First-principles data

We ran HSE06 hybrid DFT on In<sub>4</sub>N<sub>2</sub>PAs (Cm, #8) and found that its calculated E<sub>g</sub> is 0.00 eV.
We ran r2SCAN+rVV10 on PrHBr<sub>2</sub> (R3m, #160) and found that its d<sub>NN</sub>(Pr–H) is 2.32 Å and its d<sub>NN</sub>(Pr–Br) is 3.04 Å.
We ran r2SCAN meta-GGA on Sn<sub>3</sub>Ti<sub>12</sub>Zr (Pmmm, #47) and found that its number of 5p electrons per tin atom in filled states is 3.4 and its Sn 5p-band center vs. E<sub>F</sub> (occupied states) is -3.08 eV.
When a dilute Ti solute in Ba4Si23 (Pm-3n) is calculated with r2SCAN meta-GGA (remark: it replaces Si), the ΔH<sub>sol</sub> at saturation is 1.62 eV, the misfit volume ΔV is 11.5 Å³ per solute atom and the impurity moment μ<sub>imp</sub> is 1.0 Bohr magnetons.
We ran r2SCAN+U on trirutile-type Ta<sub>2</sub>NiO<sub>6</sub> and found that its mean linear CTE at 300 K is 6.4 ×10⁻⁶ K⁻¹, its linear thermal expansivity α averaged over the range 300–1000 K is 7.6 ×10⁻⁶ K⁻¹, its fully quasi-harmonic thermal expansion coefficient at 300 K is 6.7 ×10⁻⁶ K⁻¹, its Grüneisen parameter γ at 300 K is 1.42, its (∂P/∂T)_V at 300 K is 3.9 MPa/K and its zero-point lattice expansion ΔV/V is 0.58 % of volume.
We ran r2SCAN meta-GGA on cubic Hf3N4 (I-43d) (-1.5% uniaxial strain along [110]) and found that its static dielectric constant ε<sub>0</sub> is 39.9. When Hf3N4 (amorphous) is measured, the static permittivity is 30 (film, grown by atomic layer deposition).
When SnPd<sub>2</sub>Tm (Fm-3m, #225) is calculated with r2SCAN+rVV10, the E<sub>f</sub> is -0.96 eV per atom.
We ran r2SCAN meta-GGA on Sn<sub>2</sub>Au<sub>2</sub>La (P4/nmm, #129) and found that its E<sub>f</sub> is -0.67 eV per atom.
We ran r2SCAN meta-GGA on BaSrZn2SiAl (P3m1) and found that its volume per atom is 26.9 Å³ per atom.
We ran r2SCAN+rVV10 on Bi<sub>3</sub>Sn<sub>2</sub>Sc (Pm, #6) (spin-unpolarized) and found that its volume per atom is 33.0 Å³ per atom.
When U<sub>2</sub>AcTl<sub>3</sub>Te<sub>6</sub> (C2/m, #12) is calculated with r2SCAN+rVV10, the net spin moment is 0.00 μB/atom.
When VPb<sub>2</sub>O<sub>4</sub> (I4/mmm, #139) (in the Ba<sub>2</sub>VO<sub>4</sub> lattice) is calculated with optB86b-vdW, the net spin moment is 0.13 μB/atom.
We ran r2SCAN with spin–orbit coupling on conduction electrons in CdSb<sub>2</sub> (I4<sub>1</sub>22, #98) (remark: The undoped crystal's own electrons and holes change the coefficient by 10 μV/K or more up to 10¹⁸ per cm³ at 300 K, up to 10¹⁹ at 600 K and up to 10¹⁹ at 900 K, and the second set's often at heavier doping and lower temperature too. Those values hang on the gap, and on giving electrons and holes the same relaxation time. r2SCAN usually makes a gap too narrow. HSE06 gives these bands a gap of 0.34 eV) and found that its maximum power factor divided by relaxation time at 300 K with a Seebeck coefficient magnitude of at least 100 μV/K is 1.9 ×10¹⁰ W/(m K² s), its maximum power factor divided by relaxation time at 600 K with a Seebeck coefficient magnitude of at least 100 μV/K is 9.0 ×10¹⁰ W/(m K² s) and its maximum power factor divided by relaxation time at 900 K with a Seebeck coefficient magnitude of at least 100 μV/K is 19 ×10¹⁰ W/(m K² s).
When PtNiLa<sub>2</sub>Si<sub>4</sub> (Amm2, #38) is calculated with r2SCAN meta-GGA, the calculated band gap with SOC is 0.00 eV.
When PbHfGeO5 (C2/c) is calculated with r2SCAN meta-GGA, the volume per atom is 14.2 Å³ per atom.
When Fe<sub>5</sub>W<sub>2</sub>SiB<sub>2</sub> (P4/mbm, #127) is calculated with r2SCAN meta-GGA, the W 5d PDOS at E<sub>F</sub> (states/eV/W atom) is 0.78, the Fe 3d PDOS at E<sub>F</sub> (states/eV/Fe atom) is 0.77, the Si 3p PDOS at E<sub>F</sub> (states/eV/Si atom) is 0.059 and the B 2p PDOS at E<sub>F</sub> (states/eV/B atom) is 0.070.
We ran r2SCAN meta-GGA on Y<sub>2</sub>TmRb<sub>3</sub>O<sub>6</sub> (C2/m, #12) and found that its yttrium electric field gradient (V<sub>zz</sub>) is 9.34 ×10²¹ V/m² and its electric field gradient asymmetry η at the yttrium nucleus is 0.00.
We ran MACE-MPA-0 (machine-learned potential) on NiFeSb (P-62m, #189) (remark: not the ground state) and found that its E<sub>f</sub> is 0.10 eV per atom.
We ran HSE06 hybrid DFT on KRbCl<sub>2</sub>F<sub>12</sub> (R-3, #148) ((11-20)-plane biaxial strain: +1%) and found that its calculated E<sub>g</sub> is 4.66 eV.
We ran r2SCAN+rVV10 on a SnGa<sub>4</sub>Ba<sub>4</sub>Se<sub>12</sub>(110) slab (P-42<sub>1</sub>c, #114) (top layer Se, then Ga, Se and Se) and found that its E<sub>surf</sub> is 0.51 J/m².
When Ag2FeF8 (P-3m1) is calculated with r2SCAN+U, the DOS at E<sub>F</sub> is 0.14 per eV per atom.
We ran r2SCAN meta-GGA on melt-quenched amorphous Si<sub>0.812</sub>N<sub>0.188</sub>:H (15 at.% H, 2.211 g/cm3) (remark: a learned potential made the glass) and found that its static dielectric constant is 13.609.
We ran r2SCAN meta-GGA on CsRbLiRhBr6 (P3m1) (-1.5% biaxial strain in the (11-20) plane) and found that its calculated min. direct gap is 1.775 eV.
We ran DFT-LDA on the (100) surface of Ti2VC3 (I4/mmm) (9.0 Å film) and found that its work function is 4.35 eV.
We ran r2SCAN meta-GGA on Sn<sub>3</sub>Pd<sub>12</sub>Nb (P4/mmm, #123) and found that its number of 4d electrons per niobium atom in filled states is 3.9, its Nb 4d-band center vs. E<sub>F</sub> (occupied states) is -3.65 eV, its number of 4d electrons per palladium atom in filled states is 9.3, its Pd 4d-band center vs. E<sub>F</sub> (occupied states) is -3.32 eV, its number of 5s electrons per tin atom in filled states is 1.4 and its Sn 5s-band center vs. E<sub>F</sub> (occupied states) is -7.99 eV.
When SnAl<sub>2</sub>Ga<sub>3</sub>La<sub>3</sub>O<sub>14</sub> (P321, #150) is calculated with r2SCAN meta-GGA, the frequency of the most intense IR-active phonon is 548 1/cm, the I<sub>IR</sub> of the strongest band is 1654 km/mol, the total integrated IR intensity is 16317 km/mol and the highest polar longitudinal optical phonon frequency is 840 1/cm.
When RbRhIrSb2 (I-4m2) is calculated with r2SCAN+rVV10, the number of 5s electrons per antimony atom in filled states is 1.7, the Sb 5s-band center vs. E<sub>F</sub> (occupied states) is -10.07 eV, the number of 5p electrons per antimony atom in filled states is 3.5 and the Sb 5p-band center vs. E<sub>F</sub> (occupied states) is -3.77 eV.
When Ca<sub>6</sub>SiBi<sub>2</sub> (P-62m, #189) is calculated with r2SCAN+rVV10, the plasma energy ħω_p is 1.59 eV, the root-mean-square Fermi velocity is 2.39 ×10⁵ m/s, the figure of merit ρ<sub>0λ</sub> is 50.4 ×10⁻¹⁶ Ω m², the lowest plasma frequency ω<sub>p</sub> is 1.55 eV, the largest principal value of ω<sub>p</sub> is 1.66 eV and the ρ<sub>0λ</sub> along the best axis is 47.3 ×10⁻¹⁶ Ω m².
When PdSrH<sub>4</sub> (Immm, #71) (sheared by +3% between the [001] and [100] axes) is calculated with HSE06 hybrid DFT, the lowest q = 0 optical phonon frequency ν<sub>opt</sub> (minus sign if imaginary) is 101.9 1/cm.
When Zn<sub>2</sub>La<sub>5</sub>Si (I4/mcm, #140) is calculated with r2SCAN meta-GGA, the zinc electric field gradient (V<sub>zz</sub>) is 1.85 ×10²¹ V/m², the electric field gradient asymmetry η at the zinc nucleus is 0.12, the absolute value of eQV_zz/h at the zinc nucleus is 5.45 MHz, the maximum zinc nuclear quadrupole resonance (NQR) frequency is 1.63 MHz, the silicon electric field gradient (V<sub>zz</sub>) is -3.02 ×10²¹ V/m² and the electric field gradient asymmetry η at the silicon nucleus is 0.00.
When a PtNiMnV(111) slab (Pmmm, #47) (top layer PtNiMnV, then PtNiMnV) is calculated with r2SCAN meta-GGA, the directionally averaged tensile surface stress is 1.4 N/m.
We ran r2SCAN meta-GGA on the 99Ru Mössbauer effect in RuFeMgP<sub>2</sub> (I-4m2, #119) and found that its isomeric shift of ruthenium referred to Ru metal is -0.30 mm/s, its quadrupolar coupling constant at the Ru nucleus is 0.13 mm/s, its ruthenium electric field gradient (V<sub>zz</sub>) is 1.69 ×10²¹ V/m² and its electric field gradient asymmetry η at the ruthenium nucleus is 0.86.